Computed values

CsAsTe2 (R3m) by DFT (PBEsol) → GH 17.27 GPa, isotropic Young's modulus in the Voigt–Reuss–Hill (VRH) scheme 43.78 GPa, elastic tensor component C11 50.89 GPa, elastic tensor component C12 18.34 GPa, elastic tensor component C13 21.25 GPa
RbLiZnF6 (P312) by DFT (PBEsol) → GH 8.91 GPa, isotropic Young's modulus in the Voigt–Reuss–Hill (VRH) scheme 24.08 GPa, elastic tensor component C11 39.49 GPa, elastic tensor component C12 25.08 GPa, elastic tensor component C13 18.81 GPa, elastic tensor component C33 38.41 GPa
CsAsCl6 (F-43m), on the lattice of CsVCl6 by PET-OMat-S (machine-learned potential) → GH 1.63 GPa, isotropic Young's modulus in the Voigt–Reuss–Hill (VRH) scheme 4.46 GPa, elastic tensor component C11 6.64 GPa, elastic tensor component C12 5.06 GPa, elastic tensor component C44 2.63 GPa, polycrystalline Poisson's ratio ν (Hill average) 0.367
In4AlBi3Sb2 (C2) by SevenNet-0 (machine-learned potential) → GH 10.22 GPa, isotropic Young's modulus in the Voigt–Reuss–Hill (VRH) scheme 27.75 GPa, highest Γ-point phonon frequency of the simulation cell 267.8 cm-1, In4AlSb5–In4AlBi5 mixing energy (I-4 endmembers as reference) 3.557 meV per atom, polycrystalline Poisson's ratio ν (Hill average) 0.358, polycrystalline P-wave velocity 2.772 km/s